Computed values

HfOS [P213] was studied in r²SCAN, where its volume of the conventional unit cell equals 183.4 Å³, its number of formula units Z equals 4 and its volume per atom equals 15.28 Å³.
Within SevenNet-l3i5 (machine-learned potential), BaSrPt₂Sn₆ [Amm2] is found to have a volume of the conventional unit cell of 550.4 Å³ and a number of formula units Z of 2.
Within GGA-PBEsol, Na₂TaVSe₄ [P-6m2] is found to have a volume of the conventional unit cell (Z = 1) of 153.5 Å³.
In₂PSb [R3m] was studied in GGA-PBE, where its volume of the conventional unit cell (hexagonal axes) equals 375.7 Å³ and its number of formula units Z equals 3.
Within r²SCAN, Mg₃Au₄Al₄ [Immm] is found to have a volume of the conventional unit cell (Z = 2) of 405.7 Å³.
Within rVV10, ScTeBr [C2/m] is found to have a volume of the conventional unit cell of 419.3 Å³ and a number of atoms in the cell of 12.
KHgH₃ [Pm-3m] was studied in vdW-DF3-opt2, where its volume of the conventional unit cell (Z = 1) equals 67.63 Å³.
Within r2SCAN+rVV10, SrAgSeBr [R-3m] is found to have a volume of the conventional unit cell (hexagonal axes, Z = 6) of 686.9 Å³ and a volume per atom of 28.62 Å³.
Bi6TeSe5 [P3m1] was studied in PBE+D3(BJ), where its volume of the conventional unit cell equals 358.1 Å³, its number of atoms in the cell equals 12 and its volume per atom equals 29.84 Å³.
Within r²SCAN, ZrPd₃Si₂Ge₂ [Pm] is found to have a volume of the conventional unit cell (Z = 1) of 132.5 Å³ and a volume per atom of 16.56 Å³.
Within r2SCAN+SOC, HfZrV2Ge2 [I4mm] is found to have a volume of the conventional unit cell of 199.7 Å³ and a number of formula units Z of 2.
Within PBE+D3(BJ), AlGa₃B₄N₄P₄ [P-6m2] is found to have a volume of the conventional unit cell (16 atoms) of 234.7 Å³.
SrZrAs2O8 [C2/m] was studied in BEEF-vdW, where its volume of the conventional unit cell (24 atoms) equals 379.2 Å³.
Within MACE-MPA-0 (machine-learned potential), Ba₅YN₆ [C2/m] is found to have a volume of the conventional unit cell of 520.9 Å³ and a number of formula units Z of 2.
Within r²SCAN, SrHgO₂ [R-3m] is found to have a volume of the conventional unit cell (hexagonal axes, Z = 3) of 242.6 Å³.
Li₃Cd [Fm-3m] was studied in GGA-PBE, where its volume of the conventional unit cell equals 294.3 Å³, its number of formula units Z equals 4 and its volume per atom equals 18.39 Å³.